Calculated properties

compound	symmetry	theory	result
Tl₂CdSnTe₄	I4̄2m, No. 121	PBEsol	volume of the unit cell (16 atoms) 652.6 Å³
RhPdZnAl	P4mm, No. 99	PBEsol	volume of the unit cell (4 atoms) 53.80 Å³
Y₄Se₃STe₂	C2, No. 5	r2SCAN	volume of the unit cell 634.9 Å³; number of formula units Z 2
YScGaN₃	P3m1, No. 156	r2SCAN	volume of the unit cell 70.84 Å³; number of atoms in the cell 6
Ge₂SiN₄	I4̄2d, No. 122	PBE	volume of the unit cell (28 atoms) 306.8 Å³
Ca₂Mn₂O₅	Pbam, No. 55	r2SCAN	volume of the unit cell 203.2 Å³; number of atoms in the cell 18; volume per atom 11.29 Å³
orthorhombic yttrium indium oxide	-	r2SCAN+rVV10	volume of the unit cell (Z = 4) 256.1 Å³
HSbS2	C2/m	r2SCAN+D3(BJ)	volume of the unit cell 335.6 Å³; number of atoms in the cell 16; volume per atom 20.97 Å³